[r2SCAN meta-GGA] orthorhombic LiSnAs in Pca2_1, No. 29: cell volume V = 262.8 Å³, number of atoms in the cell = 12, volume per atom = 21.90 Å³
[HSE06 hybrid DFT] orthorhombic BiPS4 in Ibca, No. 73: volume of the unit cell (Z = 16) = 2413 Å³, volume per atom = 25.14 Å³
[PET-OMat-S (machine-learned potential)] orthorhombic Sc2S2Te in Immm, No. 71: conventional cell volume (Z = 2) = 252.8 Å³
[SevenNet-l3i5 (machine-learned potential)] NiCu2 in Fm-3m: cell volume V (12 atoms) = 165.0 Å³
[DFT-LDA] cubic Sc4Sb3As in Pm-3m, No. 221: unit cell volume = 180.6 Å³, number of formula units Z = 1, volume per atom = 22.58 Å³
[r2SCAN meta-GGA] rhombohedral NdThB2CN3 in R32, No. 155: unit cell volume (hexagonal axes) = 920.9 Å³, number of atoms in the cell = 72, volume per atom = 12.79 Å³
[HSEsol] hexagonal AlNbN2 in P6_3/mmc, No. 194: volume of the unit cell = 73.52 Å³, number of atoms in the cell = 8
[r2SCAN meta-GGA] orthorhombic TaNbAu4 in Cmmm, No. 65: unit cell volume = 209.3 Å³, number of formula units Z = 2, volume per atom = 17.44 Å³